Simulation summary

According to MACE-MPA-0 (machine-learned potential), CoRu3Cu4 (P4mm) has a unit cell volume (8 atoms) of 101.6 Å³.

At the GFN1-xTB (tight binding) level, In3Ga2BN6 (No. 156) shows a unit cell volume (Z = 1) of 164.1 Å³ and a volume per atom of 13.68 Å³.